Simulation summary

crystal  method  remark  Kubo–Greenwood electrical resistivity at room temperature [uOhm cm]
W₀.₆₄Ni₀.₃₆ metallic glass  DFT (r2SCAN)  a learned potential made the glass; some cells are partly ordered  139